Calculated properties

Q: What does RPBE give for the Ni₄CeSi(1 1 0) surface (Cmmm) (remark: on the CeNi side of (110), with the saddle 0.26 eV below the gas)?
A: The RPBE activation energy for N₂ dissociation from the gas phase is 0.00 eV.